compound; space group; system; theory; formation enthalpy [eV]
rock-salt TaC; Fm-3m; neutral Ta vacancy, Ta-rich; r2SCAN; 3.24
defect chalcopyrite ZnIn2Te4; -; neutral In vacancy (VIn), In-rich chemical potentials; r²SCAN+rVV10; 2.63